Computed values

With DFT-r2SCAN, we obtain for the (111) surface of L12 YPt3 (space group Pm-3m) an adsorption energy of CO by r2SCAN of -2.159 eV.